Computed values

Within r²SCAN, a Ge monovacancy paired with the H interstitial in zinc blende SiGe (F4̄3m) (an ordered alloy) (remark: v_Ge–H_i(-1) can rearrange into a lower defect; v_Ge(0) can rearrange into a lower defect) is found to have a binding energy Eb ((V_Ge-Hᵢ)[1-] from V_Ge[0] + Hᵢ[1-], energy released on pairing) of 2.21 eV.
Within PBE0, Be substituting for B paired with a B monovacancy in h-BN (P6₃/mmc) (remark: Be_B–v_B can rearrange into a lower defect; v_B can rearrange into a lower defect) is found to have a binding energy Eb ((Be_B-V_B)[1-] from Be_B[1-] + V_B[0], energy released on pairing) of 1.19 eV and a binding energy Eb ((Be_B-V_B)[2-] from Be_B[1-] + V_B[1-], energy released on pairing) of -0.32 eV.
Within PBE0, Li substituting for Al paired with the H interstitial in AlN is found to have a binding energy Eb ((Li_Al-Hᵢ)[1+] from Li_Al[0] + Hᵢ[1+], energy released on pairing) of 1.43 eV, a binding energy Eb ((Li_Al-Hᵢ)[0] from Li_Al[1-] + Hᵢ[1+], energy released on pairing) of 2.01 eV, a binding energy Eb ((Li_Al-Hᵢ)[1-] from Li_Al[2-] + Hᵢ[1+], energy released on pairing) of 2.74 eV and a binding energy Eb ((Li_Al-Hᵢ)[3-] from Li_Al[2-] + Hᵢ[1-], energy released on pairing) of -0.86 eV.
C substituting for O paired with Lu substituting for Hf in monoclinic HfO₂ (P2₁/c) was studied in HSE (remark: the host may rearrange around C_O–Lu_Hf(+5); C_O–Lu_Hf(+5) may not be converged; the host may rearrange around C_O(+6); C_O(+6) may not be converged), where its binding energy Eb ((C_O-Lu_Hf)[5+] from C_O[6+] + Lu_Hf[1-], energy released on pairing) equals 1.51 eV.
Within r²SCAN, Ge substituting for In paired with Mg substituting for In in bixbyite In₂O₃ (Ia3̄) is found to have a binding energy Eb ((Ge_In-Mg_In)[1+] from Ge_In[1+] + Mg_In[0], energy released on pairing) of 0.15 eV and a binding energy Eb ((Ge_In-Mg_In)[0] from Ge_In[1+] + Mg_In[1-], energy released on pairing) of 0.39 eV.
S substituting for O paired with Sn substituting for Si in α-quartz SiO₂ was studied in PBE0, where its binding energy Eb ((S_O-Sn_Si)[1+] from S_O[1+] + Sn_Si[0], energy released on pairing) equals 0.65 eV and its binding energy Eb ((S_O-Sn_Si)[0] from S_O[0] + Sn_Si[0], energy released on pairing) equals 0.86 eV.
Al substituting for Ga paired with N substituting for O in monoclinic Ga₂O₃ was studied in PBE0 (remark: Al_Ga–N_O(+4) has rearranged away from the named sites; the host may rearrange around Al_Ga–N_O(+4)), where its binding energy Eb ((Al_Ga-N_O)[4+] from Al_Ga[0] + N_O[4+], energy released on pairing) equals -0.14 eV.
A Hf monovacancy paired with the H interstitial in HfZrO₄ (Pc) (an ordered alloy) was studied in HSE (remark: the host may rearrange around v_Hf–H_i(0); the host may rearrange around v_Hf(-1); v_Hf can rearrange into a lower defect), where its binding energy Eb ((V_Hf-Hᵢ)[0] from V_Hf[1-] + Hᵢ[1+], energy released on pairing) equals 1.48 eV.
Cl substituting for O paired with Ga substituting for Zr in m-ZrO₂ was studied in HSE, where its binding energy Eb ((Cl_O-Ga_Zr)[0] from Cl_O[1+] + Ga_Zr[1-], energy released on pairing) equals 1.55 eV and its binding energy Eb ((Cl_O-Ga_Zr)[2-] from Cl_O[1-] + Ga_Zr[1-], energy released on pairing) equals 1.52 eV.
Na on Zn's site next to interstitial H in zinc-blende ZnS (F-43m) was studied in HSE, where its binding energy Eb ((Na_Zn-Hᵢ)[0] from Na_Zn[1-] + Hᵢ[1+], energy released on pairing) equals 0.94 eV and its binding energy Eb ((Na_Zn-Hᵢ)[2-] from Na_Zn[1-] + Hᵢ[1-], energy released on pairing) equals -0.29 eV.
Al on Si's site next to O on C's site in 3C-SiC (F-43m) was studied in HSE, where its binding energy Eb ((Al_Si-O_C)[1+] from Al_Si[1-] + O_C[2+], energy released on pairing) equals 1.81 eV.
Within HSE, a lattice vacancy paired with the H interstitial in Ge is found to have a binding energy Eb ((V_Ge-Hᵢ)[0] from V_Ge[1-] + Hᵢ[1+], energy released on pairing) of 1.76 eV, a binding energy Eb ((V_Ge-Hᵢ)[1-] from V_Ge[2-] + Hᵢ[1+], energy released on pairing) of 1.93 eV, a binding energy Eb ((V_Ge-Hᵢ)[2-] from V_Ge[1-] + Hᵢ[1-], energy released on pairing) of 2.10 eV and a binding energy Eb ((V_Ge-Hᵢ)[3-] from V_Ge[2-] + Hᵢ[1-], energy released on pairing) of 1.84 eV.
Within r²SCAN, an As monovacancy paired with the H interstitial in AlAs is found to have a binding energy Eb ((V_As-Hᵢ)[2+] from V_As[1+] + Hᵢ[1+], energy released on pairing) of 1.55 eV, a binding energy Eb ((V_As-Hᵢ)[0] from V_As[1+] + Hᵢ[1-], energy released on pairing) of 1.85 eV, a binding energy Eb ((V_As-Hᵢ)[1-] from V_As[0] + Hᵢ[1-], energy released on pairing) of 1.44 eV and a binding energy Eb ((V_As-Hᵢ)[2-] from V_As[1-] + Hᵢ[1-], energy released on pairing) of 0.85 eV.